Computed values

NaNiMoO5F (space group P-1), no spin / r²SCAN+U / ρ 3.91 g/cm^3 / DOS(EF) 0.327 per eV per atom
amorphous 43.4HfO2·16.4Al2O3·15.1La2O3·25TiO2 / r²SCAN+rVV10 (remark: a learned potential made the glass) / mass density 6.26 g/cm^3
Bi10Te3 (space group R-3m) / r²SCAN+rVV10 / ρ 8.94 g/cm^3 / energy relative to competing phases 6 meV per atom / cohesive energy per atom 2.64 eV atom⁻¹ / DOS(EF) 0.06 per eV per atom
amorphous 50.4Bi2O3·49.6WO3 / r²SCAN+rVV10 (remark: a learned potential made the glass) / mass density 7.525 g/cm^3 / elastic modulus 39.600 GPa / ⟨CN_cation⟩ 5.505 / average bond length 2.188 Å / ΔEf -1.771 eV atom⁻¹
MnFe2N3 (space group Imm2) / r2SCAN meta-GGA / ρ 5.33 g/cm^3 / energy relative to competing phases 49 meV per atom / cohesive energy per atom 4.73 eV atom⁻¹ / DOS(EF) 0.43 per eV per atom
FeGe3Mn3 (space group Cmcm, orthorhombic) / r2SCAN meta-GGA / ρ 7.13 g/cm^3 / energy relative to competing phases 68 meV per atom / cohesive energy per atom 3.81 eV atom⁻¹ / DOS(EF) 0.47 per eV per atom
FN2Ti2 (space group I4/mmm, tetragonal) / r2SCAN meta-GGA / ρ 4.51 g/cm^3 / energy relative to competing phases -27 meV per atom / cohesive energy per atom 6.29 eV atom⁻¹ / DOS(EF) 0.39 per eV per atom
AgGa2ITe3 (space group Cm, monoclinic) / r2SCAN meta-GGA / ρ 5.36 g/cm^3 / energy relative to competing phases 21 meV per atom / cohesive energy per atom 2.77 eV atom⁻¹
LaPo (space group Fm-3m, cubic) / r2SCAN meta-GGA / ρ 7.87 g/cm^3 / energy relative to competing phases -61 meV per atom / cohesive energy per atom 4.54 eV atom⁻¹ / DOS(EF) 0.80 per eV per atom
amorphous Ge39Te61 / r²SCAN+rVV10 (remark: a learned potential made the glass) / mass density 5.524 g/cm^3 / elastic modulus 26.382 GPa / average bond length 2.708 Å / ΔEf 0.058 eV atom⁻¹
F15LiTiV2 (space group R3c, rhombohedral), non-spin-polarized / r²SCAN+U+rVV10 / ρ 3.14 g/cm^3
RhAg2Cu2Al5 (space group Cm) / r2SCAN meta-GGA / ρ 6.272 g/cm^3 / nearest-neighbor distance averaged over all atoms 2.527 Å / a 12.54 Å / cell parameter along the b axis 4.165 Å / cell length c 7.025 Å / conventional-cell β 123.0 deg
N4ZnZr8 (space group I4/m, tetragonal) / r2SCAN meta-GGA / ρ 6.71 g/cm^3 / energy relative to competing phases 75 meV per atom / cohesive energy per atom 6.34 eV atom⁻¹ / DOS(EF) 0.59 per eV per atom
BIrNi (space group Fdd2, orthorhombic) / r2SCAN meta-GGA / ρ 13.02 g/cm^3 / energy relative to competing phases 24 meV per atom / cohesive energy per atom 6.21 eV atom⁻¹ / DOS(EF) 0.57 per eV per atom
C15 Ni2Pr / r2SCAN meta-GGA / ρ 8.81 g/cm^3 / energy relative to competing phases 32 meV per atom / DOS(EF) 0.43 per eV per atom
HgS (space group P3m1, trigonal) / r2SCAN meta-GGA / ρ 7.378 g/cm^3 / nearest-neighbor distance averaged over all atoms 2.571 Å / a 4.200 Å / cell length c 68.57 Å / mean bond length between the Hg site and its 4 nearest neighbours 2.572 Å; vs expt.: HgS (phase not stated): density = 7.73 g/cm³
ZrGeSi (space group P-6m2) / r2SCAN meta-GGA / ρ 5.98 g/cm^3 / energy relative to competing phases 507 meV per atom / cohesive energy per atom 4.89 eV atom⁻¹ / DOS(EF) 0.51 per eV per atom
Ba2O4Ta (space group P4/mmm, tetragonal) / r2SCAN meta-GGA / ρ 7.70 g/cm^3 / cohesive energy per atom 6.39 eV atom⁻¹ / DOS(EF) 0.22 per eV per atom
BaSr3Ca3 (space group R-3) / r2SCAN meta-GGA / ρ 2.37 g/cm^3
amorphous (TiO2)0.85(PbO)0.15 / r²SCAN+rVV10 (remark: a learned potential made the glass) / mass density 4.84 g/cm^3
Fe3Si (space group P63/mmc, hexagonal) / r2SCAN meta-GGA / ρ 7.09 g/cm^3 / energy relative to competing phases 46 meV per atom / cohesive energy per atom 4.82 eV atom⁻¹ / DOS(EF) 0.56 per eV per atom; vs expt.: Fe3Si (D0_3, Fm-3m): density = 7.182 g/cm³ (X-ray)
Ca5Ir3O12 (space group P-62m, hexagonal) / r2SCAN meta-GGA / ρ 6.57 g/cm^3
amorphous Zr50Pt35P15 / r2SCAN meta-GGA (remark: a learned potential made the glass) / mass density 10.372 g/cm^3 / mean coordination 11.485 / average bond length 2.975 Å / ΔEf -1.047 eV atom⁻¹
PdTe2 (space group P-3m1) / r²SCAN+rVV10 / ρ 8.18 g/cm^3 / energy relative to competing phases -52 meV per atom / cohesive energy per atom 3.50 eV atom⁻¹ / DOS(EF) 0.47 per eV per atom; vs expt.: density = 8.29 g/cm³ (CdI2 type, polycrystal)
Bi2In5 (space group C2/m, monoclinic) / r²SCAN+rVV10 / ρ 8.36 g/cm^3 / energy relative to competing phases 63 meV per atom / cohesive energy per atom 2.58 eV atom⁻¹ / DOS(EF) 0.49 per eV per atom
O24Pb7ZnZr8 (space group P1, triclinic) / B3LYP / ρ 7.35 g/cm^3
Al2O3 (space group C2/m, monoclinic) / r2SCAN meta-GGA / ρ 2.58 g/cm^3 / cohesive energy per atom 6.38 eV atom⁻¹; vs expt.: Al2O3 (phase not stated): density = 3.9 g/cm³ (fiber); Al2O3 (rhombohedral, R-3c): cohesive energy = 6.38 eV per atom (atomization enthalpy at 298 K, thermochemical cycle)
amorphous (ZnO)0.765(In2O3)0.235 / r²SCAN+rVV10 (remark: a learned potential made the glass) / mass density 6.13 g/cm^3
As3Cs4In4P (space group P1, triclinic) / HSE06 hybrid DFT / ρ 4.876 g/cm^3 / nearest-neighbor distance averaged over all atoms 2.962 Å / a 6.165 Å / cell parameter along the b axis 8.768 Å / cell length c 9.540 Å / mean bond length between the Cs site and its 4 nearest neighbours 3.590 Å
amorphous 50.3ZrO2·42.8HfO2·7Sc2O3 / r²SCAN+rVV10 (remark: a learned potential made the glass) / mass density 7.011 g/cm^3 / elastic modulus 140.669 GPa / ⟨CN_cation⟩ 6.475 / average bond length 2.122 Å / ΔEf -3.709 eV atom⁻¹
Hf2Sn (space group Pnma, orthorhombic) / r2SCAN meta-GGA / ρ 12.25 g/cm^3 / energy relative to competing phases 28 meV per atom / cohesive energy per atom 5.69 eV atom⁻¹ / DOS(EF) 0.65 per eV per atom
Fe7Ge (space group P4/mmm) / r2SCAN meta-GGA / ρ 7.99 g/cm^3 / energy relative to competing phases 70 meV per atom / cohesive energy per atom 4.55 eV atom⁻¹ / DOS(EF) 0.56 per eV per atom